DFT results

crystal, space group, system, functional, remark, result
NiPt4Zn3, I4/mmm, -, r²SCAN, -, compression modulus 205 GPa
monoclinic C12H7Cl2NO6, Pc, -, r²SCAN+rVV10, -, volume 10.8 Å³/atom
rhombohedral SrPdF6, R-3, -, HSE, -, computed band gap 4.53 eV
Rb2MoOCl5, I4mm, -, HSE, -, computed band gap 2.97 eV
rhombohedral Sn7Sb2Te2, R-3m, -, GGA-PBEsol, -, volume 29.2 Å³/atom
triclinic SrI3, P-1, -, r²SCAN+rVV10, -, closest I–I contact distance 2.90 Å; dNN(Sr–I) 3.25 Å
tetragonal Rb3NiO2, P42/mnm, -, r²SCAN+rVV10, -, O quadrupolar coupling constant CQ (absolute value) 2.63 MHz; maximum oxygen nuclear quadrupole resonance (NQR) frequency 0.775 MHz
hexagonal CaIn2P2, P63/mmc, "O substituting for P (O_P), at the allowed chemical potentials that minimize its formation energy", r²SCAN with HSE06 band edges, -, "defect formation energy ΔHD,q (q = +1, EF = EV) 2.12 eV; defect formation energy ΔHD,q (q = -1, EF = EV) 2.54 eV; defect formation energy ΔHD,q (q = -2, EF = EV) 3.31 eV; defect formation energy ΔHD,q (q = -3, EF = EV) 4.17 eV"
tetragonal TaBO4 (110) on a rhombohedral Al2O3 (01-12) substrate, -, -, r²SCAN+rVV10, -, work of interfacial separation 0.816 J/m²; shortest interfacial contact distance 1.81 Å; interfacial dipole shift 1.48 eV
"a-Se-Sb-Ge (24 at.% Sb and 6 at.% Ge, balance Se)", -, -, r²SCAN+rVV10, a learned potential made the glass; this method failed its lab check; its conductivities tend to be low, vibrational thermal conductivity at 100 K in the Allen–Feldman model 0.135 W/m-K; vibrational thermal conductivity at 150 K in the Allen–Feldman model 0.142 W/m-K; vibrational thermal conductivity at 200 K in the Allen–Feldman model 0.145 W/m-K; vibrational thermal conductivity at 250 K in the Allen–Feldman model 0.146 W/m-K; vibrational thermal conductivity at 400 K in the Allen–Feldman model 0.148 W/m-K; vibrational thermal conductivity at 500 K in the Allen–Feldman model 0.148 W/m-K
rhombohedral RbCeIn2I6, R3, -, r²SCAN+U, -, in-plane (ab) hole effective mass 0.78 m₀; hole effective mass along c 1.1 m₀
orthorhombic SiAsSe, Pnna, conduction electrons, r²SCAN + SOC, -, maximum S²σ/τ at room temperature 19 ×10¹⁰ W/(m K² s); maximum S²σ/τ at 600 K 30 ×10¹⁰ W/(m K² s); maximum S²σ/τ at 900 K 42 ×10¹⁰ W/(m K² s)